{"formula": "RuGa on an α-Ga2O3(0001) substrate", "xc": "r²SCAN with HSE06 band edges", "remark": "this method failed its lab check", "Ec − EF at the interface [eV]": 0.84, "EF − Ev at the interface [eV]": 3.79}
{"formula": "Ba3CaRuO6", "sg": "R-3c", "case": "(01-12) surface, ending in half a plane of BaCa over O", "xc": "r²SCAN", "shift of the outer Ba atoms toward the vacuum, relative to the slab midplane [Å]": -0.14, "shift of the outer Ca atoms toward the vacuum, relative to the slab midplane [Å]": -0.03}
{"formula": "CsAgO2", "sg": "C2/c", "xc": "r²SCAN", "remark": "doubtful", "average electron effective mass [m0]": 2.32}
{"formula": "orthorhombic ScRu6Al5 intermetallic", "sg": "Immm", "xc": "r²SCAN", "absorption cross section per unit volume of a small sphere in water from 400 to 700 nm [μm²/μm³]": 23, "absorption cross section per unit volume of a small sphere in water from 700 to 1350 nm [μm²/μm³]": 5.2}
{"formula": "P63/mmc Hf(0001) on I41/a SrWO4(001), fit 2", "xc": "r²SCAN+rVV10", "remark": "this method failed a lab check: work of separation", "work of separation per unit area [J/m2]": 2.64}
{"formula": "hexagonal Y2Cd intermetallic", "sg": "P6_3/mmc", "xc": "r²SCAN", "volume per atom [A^3/atom]": 28.2}
{"formula": "rhombohedral lithium uranium zirconium oxide Li2UZrO6", "sg": "R3", "xc": "r²SCAN", "formation energy per atom [eV/atom]": -3.12}
{"formula": "triclinic cesium indium sulfide Cs4In2S5", "sg": "P-1", "xc": "r²SCAN+rVV10", "average electron effective mass [m0]": 0.39}
{"formula": "tetragonal MoPt2Au intermetallic", "sg": "P4/mmm", "xc": "r²SCAN", "resistivity–mean free path product along the worst axis [×10⁻¹⁶ Ω m²]": 11.5}
{"formula": "monoclinic ordered Ga0.4Al0.6P", "sg": "C2", "case": "(1 0 0)-oriented surface, 4.3 Å film", "xc": "GLLB-SC", "calculated bandgap energy [eV]": 2.26}
{"formula": "tetragonal NbPt9Ga2 intermetallic", "sg": "P4/mmm", "xc": "r²SCAN", "average Nb Bader charge [e]": 1.77, "average Pt Bader charge [e]": -0.41, "average Ga Bader charge [e]": 0.96}
{"formula": "beta-NaHSO4", "xc": "r²SCAN", "average electron effective mass [m0]": 0.56}
{"formula": "triclinic NdMoO4Br", "sg": "P-1", "case": "point defect Mn_Mo, site 2i at 0.23 0.82 0.13", "xc": "r²SCAN with HSE06 band edges", "ZPL energy for electron capture by the 0 charge state [eV]": 2.16, "dFC (electron capture, initial charge state 0) [eV]": 0.89, "average phonon energy ⟨ħω⟩ for electron trapping at a defect of charge 0 [meV]": 79, "lower bound on the HR factor for electron capture at charge 0": 11.1, "classical ΔEb for nonradiative electron capture at charge 0 [eV]": 0.45, "photoluminescence peak energy for radiative recombination of a conduction-band electron with the defect in charge state 0 [eV]": 1.27}
{"formula": "BaSnSiSe4", "sg": "P21/m", "xc": "HSE", "calculated minimum direct band gap [eV]": 2.69, "calculated band gap with SOC [eV]": 2.45, "calculated Eg^dir (with SOC) [eV]": 2.63}
{"formula": "Fm-3m Pb(111) on P63/mmc Mg(0001)", "xc": "r²SCAN+rVV10", "work of separation per unit area [J/m2]": 1.07, "minimum atom–atom distance between film and substrate [Å]": 3.05, "Φ(film) − Φ(substrate) [eV]": -0.199}
{"formula": "Tl3ScPu3S8", "sg": "R-3m", "xc": "r²SCAN+rVV10", "D(EF) with spin-orbit interaction [per eV per atom]": 0.62}